1. t-sodium thiophosphate: B3LYP volume of the unit cell (Z = 2) 362.2 Å³
2. Al₃Au₁₆Be₁₂Cd₂Cu₂Ir₁₀ in C2/m, #12: DFT-r2SCAN volume of the unit cell (Z = 2) 1234 Å³
3. Mg₂P₂Pt₅ in P4/mmm, #123: DFT-r2SCAN volume of the unit cell 138.6 Å³, number of atoms in the cell 9
4. C₈Hf₂Sc₆W in P-31m, #162: DFT-r2SCAN volume of the unit cell 223.4 Å³, number of atoms in the cell 17